DFT results

tetragonal La2RhAgBi4 (P-4m2, no. 115) | r²SCAN+rVV10 | mean Bader charge on lanthanum atoms 1.48 e | mean Bader charge on rhodium atoms -0.77 e | mean Bader charge on silver atoms -0.29 e | mean Bader charge on bismuth atoms -0.47 e
monoclinic WO2F (Pc, no. 7) | r²SCAN+U | mean Bader charge on tungsten atoms 2.98 e | mean Bader charge on oxygen atoms -1.11 e | mean Bader charge on fluorine atoms -0.75 e